Formula, Space group, Case, Functional, Remark, Result
AgP15, P-1, "phosphorus vacancy defect, site 2i at 0.37 0.55 0.63", DD-RSH-CAM, further charges may be stable, transition level above valence band (+1/-1) 1.13 eV; transition level below conduction band (+1/-1) 0.54 eV
C13H32Br2N2O2, P1, -, HSE06 hybrid DFT, -, calculated least direct gap 6.19 eV; calculated band gap with spin-orbit coupling 6.03 eV; calculated least direct gap with spin-orbit coupling 6.06 eV
ScNbPt2Sn2, Pmn21, -, r2SCAN meta-GGA, -, mean longitudinal polar phonon 26 meV
InCrBr7, P-1, -, r2SCAN+U+rVV10, the magnetic order is undecided, largest atomic moment 2.91 μB; magnetisation 0.11 T; lead of parallel spins over the best other order 0.0 meV per magnetic atom
Nb3S5, P1, -, r2SCAN + spin-orbit coupling, "The undoped crystal's own electrons and holes change the coefficient by 10 μV/K or more up to 10²⁰ per cm³ at 300 K, up to 10²⁰ at 600 K and up to 10²⁰ at 900 K, and the second set's often at heavier doping and lower temperature too. Those values hang on the overlap, and on giving electrons and holes the same relaxation time. r2SCAN can close a real gap. HSE06 gives these bands no gap", "undoped Seebeck coefficient (best conducting, 300 K) 45 μV/K; undoped Seebeck coefficient (best conducting, 600 K) 64 μV/K; undoped Seebeck coefficient (best conducting, 900 K) 80 μV/K; undoped Seebeck coefficient (second, 300 K) 35 μV/K; undoped Seebeck coefficient (second, 600 K) 78 μV/K; undoped Seebeck coefficient (second, 900 K) 84 μV/K"
La8ZnIn2, C2/m, -, r2SCAN meta-GGA, -, shear modulus 12.2 GPa; Young's modulus 32.8 GPa; Poisson ratio 0.34; density 6.52 g/cm³; hydrostatic bulk modulus 34.1 GPa; universal anisotropy index 0.96
Zr6SnBi, Amm2, -, r2SCAN meta-GGA, "metallic, and in good metals electrons carry most of the heat", bulk over shear modulus 2.38; longitudinal sound speed 4.50 km/s; transverse sound speed 2.33 km/s; mean sound speed 2.61 km/s; Debye temperature 275 K; minimum lattice thermal conductivity 0.64 W/(m K)
HfSnS4, C2/c, -, rVV10, -, lowest optical phonon at the zone centre (negative if imaginary) 35.77 cm⁻¹
ThRhBi, F-43m, -, r2SCAN + spin-orbit coupling, -, valence split off energy 0.39 eV; valence spin splitting 7 meV; conduction spin splitting 0.00 meV
Ti2Fe2Zn, Immm, -, r2SCAN meta-GGA, -, formation energy 0.00 eV/atom
vertical CdPSe3/ZrS2 heterostructure of monolayers, -, -, r2SCAN+rVV10, -, binding energy 13.3 meV/Å²; spacing 3.38 Å; interface dipole -0.124 eV
Ca3Ni8Ga, R3m, -, r2SCAN meta-GGA, -, plasma frequency 2.29 eV; rms Fermi velocity 2.29 ×10⁵ m/s; resistivity times mean free path 23.7 ×10⁻¹⁶ Ω m²; lowest plasma frequency 1.74 eV; highest plasma frequency 2.52 eV; resistivity times mean free path along best axis 20.1 ×10⁻¹⁶ Ω m²
hexagonal K2CrF6, -, -, r2SCAN+U, -, hole mass (in the ab plane) 14 m_e
Sb2SSeTe, Cm, -, SCAN+rVV10, doubtful: it includes the strain energy of another functional's geometry, formation energy -0.17 eV/atom
(010) Ru3CoNi2 surface, Cm, 7.8 Å film, DFT (PBEsol), -, mean distance to the nearest neighbour 2.444 Å; distance between the film's outermost nuclei 6.299 Å; shortest distance between two atoms 2.401 Å
(010) double perovskite La2ZnTiO6 surface, -, 5.6 Å film, DFT (PBEsol), -, surface ionization energy 5.30 eV
HoNi2Si2, I4/mmm, -, r2SCAN meta-GGA, -, unscreened plasma energy of free electrons 5.13 eV; least unscreened plasma energy over polarisations 4.62 eV; lowest plasmon 17.13 eV; plasmonic quality −ε1/ε2 at 633 nm 0.18; sunlight absorbed by an opaque piece 42 %; daylight through a 10 nm film 43 %
MgPdAuZn, F-43m, "(110) surface, 6.6 Å film", DFT-LDA, -, work function 4.63 eV
Mg3Te2Se, Cc, -, "the study of doping limits (r2SCAN, against HSE06's band edges)", -, n-type doping limit below the conduction-band bottom -0.358 eV; p-type doping limit above the valence-band top 0.28 eV
(010) thortveitite-type Mn2As2O7 surface, -, "top layer Mn, then 2 O", r2SCAN+U, -, moment within spheres of topmost atoms (Mn) 4.09 μB
TaSi2 (10-10) [P6422]/Ca3AsN (100) [Pnma], -, -, r2SCAN+rVV10 with HSE06 band edges, this method failed a lab check: a barrier's change between two metals on one substrate, electron barrier 0.57 eV; hole barrier 1.06 eV
SnGeO2, P4/nmm, +1% uniaxial strain along [100], rev-vdW-DF2, -, lowest optical phonon at the zone centre (negative if imaginary) -34.64 cm⁻¹
Mn2Co4Ga, P21/m, -, r2SCAN meta-GGA, -, magnetic moment 1.96 μB/atom
(10-10) Mg3Ta6O11 surface, P-3m1, "top layer half a plane of O, then MgO, from the bulk band edges", r2SCAN meta-GGA, -, surface electron affinity 3.22 eV
Na3PuI6, C2, -, r2SCAN+U, -, nearest neighbours (Pu–I) 3.12 Å; nearest neighbours (Na–I) 3.20 Å
BaPbSi3O9, P-6c2, -, r2SCAN meta-GGA, -, mean Bader charge (Ba) 1.72 e; mean Bader charge (Pb) 2.34 e; mean Bader charge (Si) 3.33 e; mean Bader charge (O) -1.56 e
LiSc3S4, R-3m, -, r2SCAN+rVV10, -, least plasma energy over polarisations 1.59 eV; ratio of the second-greatest to the greatest of the three principal plasma energies 1; share of sunlight that a flat surface absorbs 50 %; transmittance of daylight through a film 10 nm thick 88 %; plasmonic quality −ε1/ε2 at 633 nm 0.17; reflectance at 633 nm 24 %
MgSc3Au2, P4/mmm, "neutral magnesium antisite on the scandium site (14-fold site), 54-atom cell", HSE12s, -, density of states within about 0.4 eV of the Fermi level 0.575 states/eV per atom
MgInCrO4, P4122, at 600 K, r2SCAN+U, -, median free path (heat carriers) 60 nm; median speed (heat carriers) 3.6 km/s; median lifetime (heat carriers) 14 ps
Cr2OCl2, Fddd, -, r2SCAN+U, -, field gradient Vzz (Cr) -2.81 ×10²¹ V/m²; field gradient's asymmetry (Cr) 0.19; quadrupole coupling size (Cr) 10.2 MHz; highest NQR line (Cr) 5.13 MHz; field gradient Vzz (O) -0.99 ×10²¹ V/m²; field gradient's asymmetry (O) 0.99
ZrCr2Mn, F-43m, on the lattice of TiCr2Mn, LAK, doubtful, density of states within about 0.2 eV of the Fermi level 0.534 states/eV per atom; mean Fermi velocity 3.876 10⁵ m/s; spin polarisation near the Fermi level -61.47 %; largest spin moment on one atom 2.854 μB
GaGe5, P-3m1, -, DFT (PBEsol), -, "density of states within about 0.2 eV of the Fermi level 0.460 states/eV per atom; Drude plasma energy (mean over directions) 11.53 eV; Drude plasma energy (in the basal plane) 11.82 eV; Drude plasma energy (along c) 10.91 eV; resistivity times mean free path, ρλ (mean over directions) 5.482 10⁻¹⁶ Ω m²; resistivity times mean free path, ρλ (in the basal plane) 5.134 10⁻¹⁶ Ω m²"